| crystal | space group | method | result |
|---|---|---|---|
| In2Al2PSb3 | No. 115 | r2SCAN | unit cell volume 238.5 Å³; number of formula units Z 1 |
| CeAc2N3 | No. 36 | r2SCAN | volume of the conventional unit cell 559.9 Å³; number of atoms in the cell 24 |